DFT results

[PBEsol] Cs2SnCl3Br (I4mm): cell volume V = 528.3 Å³, number of atoms in the cell = 14
[r²SCAN] V₃FeAl₂C₂ (P3m1, #156): volume of the unit cell (8 atoms) = 92.62 Å³, volume per atom = 11.58 Å³